According to r2SCAN, PdRh₃Sn₂ (Cmmm) has an energy above the ground-state hull of 81 meV per atom, an energy of cohesion of 4.83 eV atom⁻¹, a total density of states (TDOS) at E_F of 0.58 per eV per atom, a γ_band of 8.22 mJ/(mol K²), a mass per unit volume of 11.39 g/cm³ and a formation energy per atom including spin-orbit coupling of -0.333 eV atom⁻¹.
According to PBEsol+DMFT, Ni4Pt4Cu (I4/mmm) has an electronic heat capacity coefficient of 82.035 mJ/(mol K²).